DFT results

tetragonal Ga3 Ir1 Ni2 (P4/mmm) by DFT (r2SCAN) → ε_1 at 633 nm -2.1, imaginary part of the relative permittivity at 633 nm 15
orthorhombic As1 Bi1 Hf4 Sb2 Ta8 (Pmm2) by DFT-PBEsol → cell volume per atom 19.3 A^3/atom
CuHf deposited on Al2O3 by r2SCAN with HSE06 band edges (remark: a learned potential made the glass; doubtful) → p-type barrier height 4.66 eV
tetragonal Se5 Tb4 (I4/m) by DFT (r2SCAN) → rigidity modulus 41 GPa, modulus of elasticity 102 GPa